Computed values

Compound, Symmetry, Method, Result
B3 aluminum arsenide, -, PBE, cell volume (Z = 4) 188.4 Å³
Sn4SeSO6, #160, r2SCAN+D3(BJ), cell volume (hexagonal axes) 597.7 Å³; number of formula units Z 3; volume per atom 16.60 Å³
CH2N4, #1, PET-OMAD-S+D3(BJ) (machine-learned potential), cell volume 71.05 Å³; number of atoms in the cell 7
RbTaTeO6, Imma, r2SCAN, cell volume 544.0 Å³; number of atoms in the cell 36
MoWIr2Rh6Ni6, #121, PBEsol, cell volume 406.7 Å³; number of formula units Z 2; volume per atom 12.71 Å³
Cu3AsS3, R3c, vdW-DF-cx, cell volume (hexagonal axes) 726.5 Å³; number of atoms in the cell 42; volume per atom 17.30 Å³
CsHf2Ir8Sb2, #123, r2SCAN, cell volume (13 atoms) 261.7 Å³; volume per atom 20.13 Å³
CuPtAsO6, #15, r2SCAN+U, cell volume (36 atoms) 374.8 Å³; volume per atom 10.41 Å³
YPtGe, P-6m2, r2SCAN, cell volume 118.6 Å³; number of atoms in the cell 6
LaGaO3, I4/mcm, r2SCAN, cell volume 235.0 Å³; number of formula units Z 4
SnSi, #51, LDA, cell volume 102.6 Å³; number of formula units Z 2
Ni8TiGeSi6, #146, SevenNet-0 (machine-learned potential), "cell volume (hexagonal axes, Z = 3) 568.5 Å³; volume per atom 11.84 Å³"
Na3Li3ZnNi2O6, #157, MACE-MPA-0 (machine-learned potential), cell volume 167.9 Å³; number of formula units Z 1
ZrTiN2, #166, PET-OMAD-S (machine-learned potential), cell volume (hexagonal axes) 126.5 Å³; number of formula units Z 3
MoIr, #123, HSE06, cell volume 29.02 Å³; number of formula units Z 1
defect chalcopyrite mercury indium selenide, -, r2SCAN, cell volume 411.9 Å³; number of formula units Z 2; volume per atom 29.42 Å³